## SnLa3As in Pnma
r2SCAN+rVV10 results
net spin moment with SOC: 0.82 μB per formula unit